Simulation summary

compound  space group  method  result
ZnInON  Pmc21  r2SCAN  CV at 50 K 17.6 J/(mol K); CV at 100 K 38.0 J/(mol K); CV at 200 K 64.8 J/(mol K); CV at 298 K 79.6 J/(mol K); CV at 600 K 93.6 J/(mol K); CV at 1000 K 97.6 J/(mol K)
Fe3Ir5  Cmmm, orthorhombic  r2SCAN  energy above the hull (EAH) 42 meV per atom; energy of cohesion 6.32 eV atom⁻¹; total DOS at the Fermi energy 0.82 per eV per atom; bare linear specific-heat coefficient γb 15.52 mJ/(mol K²); ρ_calc 17.25 g/cm^3; formation energy with SOC -0.117 eV atom⁻¹